- Co3Fe [Pmmn]: SevenNet-l3i5 (machine-learned potential) volume of the conventional unit cell (Z = 2) 84.53 Å³
- orthorhombic HgPb3S3Se [Pmmm]: PBEsol volume of the conventional unit cell (Z = 1) 200.7 Å³, volume per atom 25.09 Å³
- rhombohedral thallium iodate (TlIO3) [R3m]: PBE volume of the conventional unit cell (hexagonal axes) 301.2 Å³, number of formula units Z 3
- monoclinic Pb3Zn2S5 [C2/m]: HSE06 volume of the conventional unit cell (20 atoms) 510.7 Å³
- orthorhombic Ti15In6Bi2As [Fmmm]: PET-MAD-S 1.6 (machine-learned potential) volume of the conventional unit cell (Z = 4) 1766 Å³
- Zn8In8SbP7S8 [P1]: HSE06 volume of the conventional unit cell 756.8 Å³, number of atoms in the cell 32
- C6H11AlCl2O [P-1]: r2SCAN+rVV10 volume of the conventional unit cell (42 atoms) 424.6 Å³
- cubic TaPd [Pm-3m]: SevenNet-0 (machine-learned potential) volume of the conventional unit cell 34.16 Å³, number of atoms in the cell 2, volume per atom 17.08 Å³
- trigonal AlSbSiO6 [P312]: r2SCAN+rVV10 volume of the conventional unit cell 81.45 Å³, number of formula units Z 1
- Ag2MoI4O14 [C2/c]: B3LYP volume of the conventional unit cell 1390 Å³, number of formula units Z 4, volume per atom 16.55 Å³
- IrPt2Al3 [P4/mmm]: r²SCAN volume of the conventional unit cell 84.60 Å³, number of formula units Z 1
- monoclinic Sr2P2Se6 [P21/c]: r2SCAN+rVV10 volume of the conventional unit cell 534.2 Å³, number of formula units Z 2
- RbMgCrCl6 [P312]: PBEsol volume of the conventional unit cell 248.0 Å³, number of atoms in the cell 9
- SrZn2Ag [P4/mmm]: PBEsol volume of the conventional unit cell 82.94 Å³, number of formula units Z 1, volume per atom 20.73 Å³
- tetragonal Ba2SH2 [I4/mmm]: LAK volume of the conventional unit cell 235.8 Å³, number of formula units Z 2, volume per atom 23.58 Å³
- CaY2O4 [Fd-3m]: HSE06 volume of the conventional unit cell (Z = 8) 881.4 Å³, volume per atom 15.74 Å³
- cubic PtSbS [P213]: r²SCAN volume of the conventional unit cell 243.6 Å³, number of formula units Z 4
- trigonal WSSe [P3m1]: PBE+D3(BJ) volume of the conventional unit cell 223.0 Å³, number of atoms in the cell 12
- rhombohedral YScSb2 [R-3m]: LDA volume of the conventional unit cell (hexagonal axes, Z = 3) 308.3 Å³, volume per atom 25.69 Å³
- half-Heusler lithium zinc arsenide: PBEsol volume of the conventional unit cell 202.9 Å³, number of formula units Z 4, volume per atom 16.90 Å³
- Li2Cu2In8As3PS8 [Pm]: PET-OMat-S (machine-learned potential) volume of the conventional unit cell 587.3 Å³, number of atoms in the cell 24
- KNbO3 [Amm2]: optB88-vdW volume of the conventional unit cell 131.9 Å³, number of atoms in the cell 10
- cubic CaTaNbO6 [F-43m]: PBEsol volume of the conventional unit cell (Z = 4) 483.1 Å³
- monoclinic C12H12S4 [P21/c]: HSE06+D3(BJ) volume of the conventional unit cell (112 atoms) 1132 Å³
- rhombohedral GaAl2B2As5 [R3m]: r²SCAN volume of the conventional unit cell (hexagonal axes) 574.2 Å³, number of atoms in the cell 30
- Ba6SiN2Te [P-6m2]: PBE volume of the conventional unit cell 331.1 Å³, number of formula units Z 1, volume per atom 33.11 Å³
- hexagonal MoRu2Ni [P-6m2]: HSE06 volume of the conventional unit cell 52.97 Å³, number of atoms in the cell 4, volume per atom 13.24 Å³
- tetragonal copper disulphide (CuS2) [P-421m]: r2SCAN+rVV10 volume of the conventional unit cell (Z = 2) 108.4 Å³
- monoclinic gallium sesquitelluride (Ga2Te3) [Cc]: r²SCAN volume of the conventional unit cell 641.8 Å³, number of atoms in the cell 20
- rhombohedral CaLaH5 [R-3m]: r²SCAN volume of the conventional unit cell (hexagonal axes, Z = 6) 514.5 Å³
- tetragonal Na2BrF [P4/mmm]: PET-MAD-S 1.6 (machine-learned potential) volume of the conventional unit cell 82.18 Å³, number of formula units Z 1
- CaMg [Pnma]: HSE06 volume of the conventional unit cell 257.5 Å³, number of formula units Z 4, volume per atom 32.19 Å³